Calculated properties

Ge4As3P [I4mm] by DFT (PBEsol) => unit cell volume 308.5 Å³, number of atoms in the cell 16
BaMoS3 [Pm-3m] by HSE12 => unit cell volume (5 atoms) 107.7 Å³
SnGe [P6$_{3}$mc] by DFT (r2SCAN) => unit cell volume 115.0 Å³, number of formula units Z 2
body-centered cubic molybdenum by WC => unit cell volume (2 atoms) 31.00 Å³
Ba$_{2}$SnO$_{4}$ (dibarium stannate) [Fddd] by rigid-ion Morse (force field) => unit cell volume 1167 Å³, number of formula units Z 8
NbTa$_{2}$CrN$_{4}$ [R3m] by DFT (r2SCAN) => unit cell volume (hexagonal axes, 24 atoms) 248.0 Å³
Sn$_{2}$MgCdO$_{6}$ [R3] by DFT (PBE) => unit cell volume (hexagonal axes) 376.6 Å³, number of formula units Z 3
Ga$_{5}$InSr$_{3}$Ba$_{2}$ [P$\bar{6}$m2] by DFT (r2SCAN) => unit cell volume (Z = 1) 323.3 Å³, volume per atom 29.39 Å³